Simulation summary

LAK predicts that T12-Si has a density of 2.22 g/cm³ and an energy above competing phases of 62 meV/atom. In the lab, Si (diamond type, Fd-3m) shows a density of 2.33 g/cm³.
r2SCAN+rVV10 predicts that CsGeBr3 (Cmcm) has a density of 4.35 g/cm³ and a cohesive energy of 3.09 eV/atom.
r2SCAN+U gives CaMnO3 (R-3c) a density of 4.61 g/cm³ and an energy above competing phases of 22 meV/atom.
DFT (PBE) gives RbBiS2 (R-3m) a density of 5.05 g/cm³, an energy above competing phases of -59 meV/atom and a cohesive energy of 3.14 eV/atom.
DFT (r2SCAN) gives Rb3TmU3O12 (R-3m) a density of 7.12 g/cm³ and an energy above competing phases of 52 meV/atom.
r2SCAN+U predicts that CrMoO4 (I4_1md) has a density of 5.53 g/cm³ and an energy above competing phases of -12 meV/atom.
DFT (r2SCAN) predicts that La3NbSn2Sb3 (P6_3/mcm) has a density of 7.35 g/cm³, an energy above competing phases of 169 meV/atom, a cohesive energy of 4.49 eV/atom and a states at Fermi level of 0.44 per eV per atom.
r2SCAN+rVV10 gives TlNbO4 (P2/c) a density of 7.88 g/cm³ and a cohesive energy of 5.51 eV/atom.
DFT (r2SCAN) predicts that pyrite IrSe2 has a density of 10.49 g/cm³, an energy above competing phases of 130 meV/atom, a cohesive energy of 4.35 eV/atom and a states at Fermi level of 0.93 per eV per atom.
DFT (r2SCAN) gives LiPt6Be (R-3) a density of 17.11 g/cm³, an energy above competing phases of 229 meV/atom, a cohesive energy of 5.16 eV/atom and a states at Fermi level of 0.96 per eV per atom.
DFT (r2SCAN) gives EuW2Si2C (P4/mmm) a density of 10.15 g/cm³, an energy above competing phases of 30 meV/atom, a cohesive energy of 6.18 eV/atom and a states at Fermi level of 0.44 per eV per atom.
DFT (r2SCAN) gives RbV(AsO4)2 (C2/m) a density of 3.73 g/cm³, an energy above competing phases of 56 meV/atom and a cohesive energy of 4.57 eV/atom.
DFT (r2SCAN) gives BaFeSi (P2_1/m) a density of 4.42 g/cm³, an energy above competing phases of 123 meV/atom, a cohesive energy of 4.03 eV/atom and a states at Fermi level of 0.60 per eV per atom.
DFT (PBEsol) gives B2 CoBe a density of 6.68 g/cm³ and a states at Fermi level of 0.87 per eV per atom. In experiments on it, the density is 6.307 g/cm³ (X-ray density).
DFT (PBE) gives Co2MnS4 (Fd-3m) a density of 4.54 g/cm³ and a cohesive energy of 4.23 eV/atom.
r2SCAN+rVV10 gives La2BrCl2 (C2/m) a density of 4.51 g/cm³, an energy above competing phases of 38 meV/atom and a cohesive energy of 4.66 eV/atom.